cubic BaSnO₃ (100) on a trigonal La₂O₃ (0001) substrate | r2SCAN+rVV10 | work of separation: 1.29 J/m² | shortest distance across: 1.99 Å | interface dipole: -0.27 eV
cubic LiBr (100) on a cubic GaAs (100) substrate, coincidence cell 2 | r2SCAN+rVV10 | work of separation: 0.506 J/m² | shortest distance across: 2.73 Å | interface dipole: -0.492 eV
2L Bi | r2SCAN+rVV10 | work of separation: 0.383 J/m² | shear stiffness: 39.3 GPa/nm | gap between the layers' outermost nuclei: 2.66 Å
cubic AlAs (110) on a double perovskite Ca₃WO₆ (101̄) substrate | r2SCAN+rVV10 | work of separation: 1.82 J/m² | shortest distance across: 1.76 Å | interface dipole: 1.76 eV
Fm-3m GeTe(100) on Imma Zn2SnO4(001) [spinel (100)] | r2SCAN+rVV10 | work of separation: 1.26 J/m² | shortest distance across: 1.84 Å | interface dipole: 0.19 eV
bcc K (110) on a tetragonal TiAl₃ (112) substrate | r2SCAN+rVV10 | work of separation: 0.796 J/m² | shortest distance across: 3.21 Å | contact potential: -1.85 eV
TiSi₂ (021) [Cmcm] on a hexagonal TaB₂ (101̄1) substrate | r2SCAN+rVV10 | work of separation: 2.35 J/m² | shortest distance across: 1.98 Å | contact potential: 0.34 eV
SnSe (010) [Cmcm] on an orthorhombic CuSbS₂ (001) substrate | r2SCAN+rVV10 | work of separation: 0.44 J/m² | shortest distance across: 3.30 Å | interface dipole: -0.10 eV
Fm-3m LiBr(100) on P42/mnm SnO2(100), fit 2 | r2SCAN+rVV10 | work of separation: 0.427 J/m² | shortest distance across: 1.83 Å | interface dipole: -0.431 eV
orthorhombic ScGe₂ (001) on a cubic Pd₁₃Te₃ (110) substrate | r2SCAN+rVV10 | work of separation: 3.10 J/m² | shortest distance across: 2.38 Å | contact potential: -0.803 eV
orthorhombic perovskite-type LaScO₃ (100)–Au (111) interface | r2SCAN+rVV10 (remark: this method failed a lab check: a work of adhesion's change between two substrates) | work of separation: 0.93 J/m² | work of adhesion (at most twice the metal's surface energy): 0.93 J/m² | contact angle: 104 degrees
I4/mmm La2O2Te(103) on F-43m InAs(110) | r2SCAN+rVV10 | work of separation: 0.623 J/m² | shortest distance across: 2.23 Å | interface dipole: -0.996 eV